Ge3Bi2Te6 (R-3m)
functional: r2SCAN+rVV10
hole eff. mass (directional harmonic avg.): 0.111 mₑ

In₆GaAlN₈ (P3m1), (0001) biaxial strain, ε = +2.4%
functional: DFT-r2SCAN
hole eff. mass (directional harmonic avg.): 0.249 mₑ
strain-induced change in total energy: 14.32 meV atom⁻¹
mean in-plane stress σ∥ (positive = tensile): 6.620 GPa

Ag₃Cl₂At (Imm2)
functional: DFT-HSE06
remark: doubtful
hole eff. mass (directional harmonic avg.): 0.737 mₑ

Mg2HfTiN4 (P2/m)
functional: DFT-PBEsol
hole eff. mass (directional harmonic avg.): 0.431 mₑ
polycrystalline shear modulus in the Voigt-Reuss-Hill approximation: 150.3 GPa
polycrystalline Young's modulus (Hill): 361.1 GPa
Poisson's ratio (Hill): 0.201
vL (polycrystal): 7.814 km s⁻¹

Al3GaP2Bi2 (C2)
functional: mBEEF
hole eff. mass (directional harmonic avg.): 0.202 mₑ

KHgBiBr₃Cl₃ (P1)
functional: r2SCAN+D4
remark: doubtful
hole eff. mass (directional harmonic avg.): 2.779 mₑ

YNaSSe (Cmmm)
functional: DFT-r2SCAN
hole eff. mass (directional harmonic avg.): 0.444 mₑ

C5FeO5 (C2/c), at 1 GPa
functional: mBEEF
remark: doubtful
hole eff. mass (directional harmonic avg.): 6.417 mₑ

Ba₂Zn₂PSbO (Cm)
functional: DFT-r2SCAN
hole eff. mass (directional harmonic avg.): 0.279 mₑ

MgLaScO₄ (Aem2), fixed MgLaLuO₄ cell
functional: DFT-PBEsol
remark: doubtful
hole eff. mass (directional harmonic avg.): 3.276 mₑ

Sr2MnCdO2Se2 (Cm)
functional: DFT-PBEsol
hole eff. mass (directional harmonic avg.): 4.039 mₑ
polycrystalline shear modulus in the Voigt-Reuss-Hill approximation: 25.04 GPa
polycrystalline Young's modulus (Hill): 65.71 GPa
maximum phonon frequency at Γ (simulation cell): 596.1 1/cm
maximum site-projected spin moment: 3.583 μB
Poisson's ratio (Hill): 0.312

Bi₂Se₂ICl (P3m1), superlattice period 1 + 1
functional: DFT (LDA)
hole eff. mass (directional harmonic avg.): 0.771 mₑ
polycrystalline shear modulus in the Voigt-Reuss-Hill approximation: 16.15 GPa
polycrystalline Young's modulus (Hill): 41.73 GPa
maximum phonon frequency at Γ (simulation cell): 204.8 1/cm
Poisson's ratio (Hill): 0.292

TiSiO₄ (Pnc2)
functional: r2SCAN+D3(BJ)-ATM
hole eff. mass (directional harmonic avg.): 1.450 mₑ

BaNa₂GeSSe₃ (Cm), (001) biaxial strain, ε = +2%
functional: DFT-r2SCAN
hole eff. mass (directional harmonic avg.): 1.107 mₑ
strain-induced change in total energy: 3.513 meV atom⁻¹
mean in-plane stress σ∥ (positive = tensile): 1.088 GPa

Pb3CdS2Se2 (R3m)
functional: MS2
hole eff. mass (directional harmonic avg.): 0.305 mₑ

CsS₃Br (R3m)
functional: DFT-PBEsol
remark: doubtful
hole eff. mass (directional harmonic avg.): 2.370 mₑ